First-principles data

tetragonal Ge1 La1 Ru1 in P4/nmm, tetragonal | r2SCAN | orbital-resolved DOS at E_F for La 5d (eV⁻¹ per La atom) 1.18 | orbital-resolved DOS at E_F for La 4f (eV⁻¹ per La atom) 0.088 | orbital-resolved DOS at E_F for Ru 4d (eV⁻¹ per Ru atom) 0.61 | orbital-resolved DOS at E_F for Ge 4s (eV⁻¹ per Ge atom) 0.010 | orbital-resolved DOS at E_F for Ge 4p (eV⁻¹ per Ge atom) 0.34
orthorhombic Cd2 S3 Zn1 in Imm2, orthorhombic, V_S, Wyckoff site 2b, x = 0, y = 0.5, z = 0.72 | r²SCAN with HSE06 band edges (remark: further charges may be stable) | zero-phonon line for electron capture in charge state +1 1.29 eV | E_rel (e⁻ capture at q = +1) 0.89 eV | average phonon energy ⟨ħω⟩ for electron trapping at a defect of charge +1 16 meV | Huang–Rhys factor (lower bound) for electron capture in the +1 charge state 56.5 | classical CC-diagram barrier to nonradiative electron trapping by a defect of charge +1 0.04 eV
P63/mmc Ru(0001) on I41md NbP(001) | r²SCAN+rVV10 | shortest film–substrate distance 2.57 Å
tetragonal Al2 Rh1 Zn1 in I-4m2, tetragonal | r2SCAN | density of states at the Fermi energy 0.25 per eV per atom
cubic La1 Os4 Sb12 in Im-3, cubic | r2SCAN | n(Sb 5s) per atom summed over filled states 1.6 | antimony 5s band centre (filled states only, Fermi level at zero) -9.06 eV | n(Sb 5p) per atom summed over filled states 3.2 | antimony 5p band centre (filled states only, Fermi level at zero) -2.84 eV
Pm-3m NbIr3(110) on F-43m YNiSb(110) | r²SCAN+rVV10 with HSE06 band edges (remark: this method failed a lab check: a barrier's change between two metals on one substrate) | n-type SBH 0.21 eV | p-type SBH 0.20 eV
monoclinic Gd5 Ir2 in C2/c, monoclinic, (110) surface plane, top layer Gd, then Ir | r2SCAN | vertical relaxation of surface gadolinium (negative towards the centre of the slab) -0.35 Å
hexagonal Cd1 Pb1 Se2 in P63mc, hexagonal, under uniaxial strain of -1.5% in the [11-20] direction | PBEsol | hole effective mass (harmonic mean over directions) 1.071 mₑ | ΔE vs. the undeformed cell 0.708 meV per atom | σ (uniaxial, tension positive) -0.448 GPa
hexagonal As2 Ca1 Ga2 in P63/mmc, hexagonal, N_As | r²SCAN with HSE06 band edges (remark: further charges may be stable) | transition level ε(-2/0) measured from the VBM 0.36 eV | transition level ε(-2/0) measured down from the CBM 0.12 eV
orthorhombic Co2 Fe1 Sb2 Sc1 in Pmn21, orthorhombic | r2SCAN | absolute value of the spin moment μ_S at the Fe site (SOC included) 3.03 μ_B | spin contribution to the total magnetic moment with SOC 3.01 μB per formula unit
cubic F6 Na1 Ta1 in Fm-3m, cubic | LDA | E_form -3.37 eV per atom
tetragonal Cu2 In1 Tm2 in P4/mbm, tetragonal | r2SCAN | unscreened plasma frequency 4.05 eV | rms electron group velocity at E_F 4.01 ×10⁵ m/s | ρλ 13.2 ×10⁻¹⁶ Ω m² | lowest Drude plasma frequency 3.23 eV | max. plasma freq. 5.32 eV | product of resistivity and electron mean free path along the most favourable axis 8.43 ×10⁻¹⁶ Ω m²
monoclinic Fe2 Sb1 Te3 in Pm, monoclinic | r2SCAN | avg. Bader charge (Fe) 0.23 e | avg. Bader charge (Sb) 0.12 e | avg. Bader charge (Te) -0.19 e
trigonal Ba1 Bi3 Na2 O13 Tc1 in P-3, trigonal, (0001) surface plane | HSE06, as a correction to r²SCAN+rVV10 | surface HSE06-calculated ionization energy (IE) 9.45 eV | EA (HSE06, most stable surface) 6.71 eV
hexagonal In3 Ni1 Pt2 Y3 in P-62m, hexagonal | r2SCAN | maximum ρλ over the transport axes 21.0 ×10⁻¹⁶ Ω m²
monoclinic Al4 Ba6 O15 Sc2 in P2/c, monoclinic | r2SCAN (remark: without LO-TO splitting) | top zone-centre optical mode 894 cm-1
amorphous 49.3In2O3·35.8SnO2·14.9WO3 | r²SCAN+rVV10 (remark: a learned potential made the glass) | dens. 6.735 g cm⁻³ | Young's modulus of elasticity 95.694 GPa | average number of nearest neighbors per cation 5.633 | average nearest-neighbor bond length 2.107 Å | formation energy -1.833 eV per atom
ScMg2Au4Zn in R-3m | r2SCAN | orbital-resolved DOS at E_F for Sc 3d (eV⁻¹ per Sc atom) 1.14 | orbital-resolved DOS at E_F for Au 5d (eV⁻¹ per Au atom) 0.068 | orbital-resolved DOS at E_F for Zn 3d (eV⁻¹ per Zn atom) 0.006
rhombohedral Cl12 La7 P1 in R-3, rhombohedral | r²SCAN+rVV10 | n(La 5d) per atom summed over filled states 1.8 | centre of gravity of the occupied La 5d states with respect to the top of the valence band -3.38 eV | n(La 4f) per atom summed over filled states 0.2 | centre of gravity of the occupied La 4f states with respect to the top of the valence band -3.33 eV | n(P 3p) per atom summed over filled states 3.4 | centre of gravity of the occupied P 3p states with respect to the top of the valence band -2.91 eV
cubic Sn1 Te8 V4 in F-43m, cubic | r²SCAN+rVV10 | net spin moment 0.60 μ_B/atom
tetragonal Ga2 I3 Na1 in I4/mmm, tetragonal | HSE06 | calculated energy band gap 2.19 eV
monoclinic Ni8 Pt2 Rh1 in C2/m, monoclinic | r2SCAN | calculated band gap including spin-orbit coupling 0.00 eV
monoclinic Ac3 As1 Cl2 S5 in Cc, monoclinic | r²SCAN+rVV10 | n(Ac 6d) per atom summed over filled states 1.7 | n(Ac 5f) per atom summed over filled states 0.5 | centre of gravity of the occupied Ac 5f states with respect to the top of the valence band -2.24 eV | n(As 4s) per atom summed over filled states 1.7 | centre of gravity of the occupied As 4s states with respect to the top of the valence band -10.16 eV | n(As 4p) per atom summed over filled states 2.7
tetragonal Ca2 Cu3 Ga4 Mg1 in P-4m2, tetragonal | r2SCAN | shortest Cu–Ga bond length 2.41 Å | shortest Mg–Ga bond length 2.64 Å | shortest Ca–Cu bond length 3.14 Å
Rb2PaUTe4 in P2/m | r²SCAN+rVV10 | density of states at the Fermi energy 0.29 per eV per atom
NaCa4(BO3)3 in Ama2 | HSE06 | calculated lowest direct bandgap 5.91 eV | calculated band gap including spin-orbit coupling 5.91 eV
tetragonal Sn2 Y1 Zn1 in P4/mmm, tetragonal | r2SCAN | shortest Y–Sn bond length 3.18 Å | shortest Zn–Sn bond length 3.18 Å
triclinic P10 Si7 Sr1 in P1, triclinic, As_Si, on the 1a site, fractional coordinates 0.42, 0.3, 0.74 | r²SCAN with HSE06 band edges | transition level ε(0/+1) measured from the VBM 1.16 eV | transition level ε(0/+1) measured down from the CBM 0.20 eV
hexagonal Se1 Sn1 Te1 in P63mc, hexagonal, keeping the TiSeTe lattice | r²SCAN+rVV10 (remark: without LO-TO splitting) | top zone-centre optical mode 243 cm-1
hexagonal Au2 Sn3 in P63/mmc, hexagonal, neutral V_Au, tin-rich, 40 atoms/cell | HSE06 (remark: doubtful: it includes the strain energy of another functional's geometry) | energy of formation 0.49 eV
hexagonal Cu1 Ge2 In3 Y3 in P-62m, hexagonal | r2SCAN | CIELAB lightness L* 77 | CIELAB a* 0.00 | b* (CIELAB color) -5 | C* value in CIELAB color space 5
monoclinic As1 Ca1 Cr1 O5 in C2/c, monoclinic | r²SCAN+U | phonon cutoff frequency 883 cm-1 | mean phonon frequency 397 cm-1 | Debye temp. (from avg. phonon frequency) 762 K | max. phononic bandgap width 50 cm-1 | zero-point energy correction 73.8 meV per atom | mass-specific isochoric heat capacity at 298 K 0.590 J/(g K)